Simulation summary

DFT-r2SCAN predicts that trigonal lithium tetrafluoroborate (space group No. 152) has an electronic part of the relative permittivity (ε$_{el}$) of 1.68, an ε$_{ion}$ of 1.96, a real part of the refractive index of 1.30, an optical birefringence of 0.003, a sub-bandgap reflectance of 0.017 and an optical polarizability of 3.23 Å³ per formula unit. DFT-r2SCAN predicts that rhombohedral titanium tin carbide (Ti$_5$Sn$_2$C$_3$) (space group No. 166) has a ρλ product along the least favorable axis of 42.4 ×10⁻¹⁶ Ω m².